Computed values

When the (100) surface of Eu3GaO (space group I4/mcm) is calculated with RPBE, the RPBE molecular adsorption energy of N₂ is -0.37 eV.